Computed values

double perovskite Ca2CoWO6(010) slab, outermost layer O, subsurface O by r2SCAN+U => filled surface states above valence top 0.18 eV, tensile surface stress averaged over directions 0.3 N/m
M-type gadolinium tantalate (110) surface, top layer GdO, then O by DFT (r2SCAN) => filled surface states above valence top 0.13 eV, empty surface states below conduction bottom 0.29 eV, tensile surface stress averaged over directions 1.7 N/m
Ba1 Co1 La2 S5 (101) surface (I4/mcm, tetragonal), top layer half a plane of S, then La by DFT (r2SCAN) => filled surface states above valence top 0.36 eV, tensile surface stress averaged over directions 0.3 N/m
aluminum iodate (Al(IO<sub>3</sub>)<sub>3</sub>) (P6<sub>3</sub>, hexagonal), (11-20) facet, top layer half a plane of Al, then O by DFT (r2SCAN) => filled surface states above valence top 0.41 eV, empty surface states below conduction bottom 0.63 eV, tensile surface stress averaged over directions 0.3 N/m